SevenNet-l3i5 (machine-learned potential) gives NiSn (Cmcm, No. 63) a cell volume (8 atoms) of 132.9 Å³ and a volume per atom of 16.61 Å³. LAK predicts that AuBi₃Cu₂ (P3̄m1, No. 164) has a unit cell volume of 297.9 Å³ and a number of atoms in the cell of 12. MACE-MPA-0 (machine-learned potential) gives Se₄V₂Zr (Cm, No. 8) a cell volume of 289.5 Å³ and a number of formula units Z of 2. r²SCAN gives Ge₆Ir₂Y₃ (Immm, No. 71) a cell volume V (Z = 2) of 440.9 Å³.